Q: What does r2SCAN with spin–orbit coupling give for holes in Ge4Se3S (space group Pmn21) (remark: The undoped crystal's own electrons and holes change the coefficient by 10 μV/K or more up to 10¹⁸ per cm³ at 900 K, and the second set's often at heavier doping and lower temperature too. Those values hang on the gap, and on giving electrons and holes the same relaxation time. r2SCAN usually makes a gap too narrow. HSE06 gives these bands a gap of 1.11 eV)?
A: The Seebeck coefficient α for a doping density of 1e+18/cm³ at 300 K is 540 μV K⁻¹, the Seebeck coefficient α for a doping density of 1e+19/cm³ at 300 K is 344 μV K⁻¹, the Seebeck coefficient α for a doping density of 1e+20/cm³ at 300 K is 160 μV K⁻¹ and the Seebeck coefficient α for a doping density of 1e+21/cm³ at 300 K is 57 μV K⁻¹.

Q: What does r2SCAN with spin–orbit coupling give for p-type transport in Ba₄Nb₂O₉ (space group #164)?
A: The Seebeck coefficient α for a doping density of 1e+18/cm³ at 300 K is 690 μV K⁻¹, the Seebeck coefficient α for a doping density of 1e+19/cm³ at 300 K is 492 μV K⁻¹, the Seebeck coefficient α for a doping density of 1e+20/cm³ at 300 K is 301 μV K⁻¹ and the Seebeck coefficient α for a doping density of 1e+21/cm³ at 300 K is 152 μV K⁻¹.